We ran r2SCAN+rVV10 on monoclinic CsPtI₅ (C2/m, #12) (temperature: 300) and found that its lattice thermal conductivity in its best direction at 300 K by the Boltzmann equation in r2SCAN is 0.52 W/(m K), its lattice thermal conductivity in its worst direction at 300 K by the Boltzmann equation in r2SCAN is 0.23 W/(m K), its ratio of the best direction's lattice thermal conductivity to the worst's at 300 K by the Boltzmann equation in r2SCAN is 2.28, its mean lattice thermal conductivity with one isotope of each element at 300 K by the Boltzmann equation in r2SCAN is 0.35 W/(m K), its mean width of the phonons, as a share of their frequency, in r2SCAN with dispersion forces at 300 K is 3.8 % and its share of the lattice thermal conductivity that is tunnelling between modes in r2SCAN with dispersion forces at 300 K is 19 %.

When tetragonal PbTiO₃ (+2% biaxial strain in the (001) plane, other dimensions held) is calculated with PBEsol, the hole mass (harmonic mean over directions) is 0.523 m_e.

When CaMg2Sb2 (P-3m1) is calculated with PBEsol, the hole mass (harmonic mean over directions) is 0.207 m_e.

When hexagonal Co (P6₃/mmc, #194) (transition: Curie) is calculated with LDA force theorem, mean field, the mean-field Curie temperature by the force theorem is 1420 K.

We ran PET-OMAD-S (machine-learned potential) on delafossite CuGaO₂ (-1% biaxial strain in the (0001) plane) and found that its energy relative to the unstrained cell is 1.975 meV/atom and its mean in-plane stress, positive in tension is -2.949 GPa.

We ran PBEsol on L12 PdCu₃ (Pm-3m, #221) and found that its density of states within about 0.2 eV of the Fermi level is 0.381 states/eV per atom, its Drude plasma energy (mean over directions) is 7.005 eV and its resistivity times mean free path, ρλ (mean over directions) is 8.011 10⁻¹⁶ Ω m².

We ran PET-MAD-S 1.6+D3(BJ) (machine-learned potential) on a sheet of WSTe (R3m) (4 layers) and found that its cleavage energy is 0.54 J/m².

We ran PBEsol on hexagonal MoP (-1.5% uniaxial strain along [1-100]) and found that its lattice constant a is 3.174 Å, its lattice constant c is 3.184 Å, its density is 7.516 g/cm³, its mean distance to the nearest neighbour is 2.429 Å, its shortest distance from P to its first shell of neighbours is 2.429 Å and its longest distance from P to its first shell of neighbours is 2.437 Å. Experiment gives unstrained MoP (WC type, hexagonal, P-6m2) a = 3.23, c = 3.207 Å. Experiment gives unstrained MoP (hexagonal, P-6m2) a density of 7.34 g/cm³ (298 K).